Computed values

Ba2ZrSnO6 [Fm-3m] / PBEsol+U / volume of the conventional unit cell (40 atoms): 571.1 Å³ / volume per atom: 14.28 Å³
Gd3Ga5O12 [Ia-3d] / r2SCAN0 / volume of the conventional unit cell: 1866 Å³ / number of formula units Z: 8